r2SCAN+rVV10 run on C6H6AgClO4 (Cmcm) finished: density of states effective mass for electrons = 1.1 m_0, effective conduction band density of states (300 K) = 2.7e+19 per cm³, splitting between the lowest and second-lowest conduction bands = 0.70 eV, hole effective mass mp* = 2.4 m_0, hole density-of-states effective mass = 7.5 m_0, effective density of states at the valence band edge at 300 K = 5.1e+20 per cm³
r2SCAN+rVV10 run on RbTaS3 (P2_1/m) finished: density of states effective mass for electrons = 1.4 m_0, effective conduction band density of states (300 K) = 4.3e+19 per cm³, splitting between the lowest and second-lowest conduction bands = 1.28 eV, hole effective mass mp* = 0.92 m_0, hole density-of-states effective mass = 1.8 m_0, effective density of states at the valence band edge at 300 K = 6.1e+19 per cm³